Q: What does PBEsol give for Pb3SeTe2 (Pmmn)?
A: The cell volume (12 atoms) is 381.0 Å³ and the volume per atom is 31.75 Å³.